First-principles data

compound & symmetry & case & method & remark & result \\
\hline
beta-Ga$_2$O$_3$ & No. 12 & Li-S pair (LiGa–SO) & HSE06 & Li_Ga–S_O(+6) may not be converged; shallow levels aren't counted & maximum stable charge 6 e \\
4H-SiC & - & C-Mg pair (CSi–MgSi) & HSE06 & shallow levels aren't counted & maximum stable charge 1 e; lower limit of the stable charge-state range -2 e \\
hexagonal GaN & - & C-Si pair (CN–SiGa) & HSE06 & shallow levels aren't counted & maximum stable charge 1 e; lower limit of the stable charge-state range 0 e \\
cubic Sc$_2$O$_3$ & No. 206 & F-N pair (FO–NO) & HSE06 & the host may rearrange around F_O–N_O(+5); shallow levels aren't counted & maximum stable charge 5 e \\
hexagonal La2O3 & P-3m1 & Sr on La's site next to interstitial H & HSE06 & the host may rearrange around Sr_La–H_i(+1); shallow levels aren't counted & maximum stable charge 1 e \\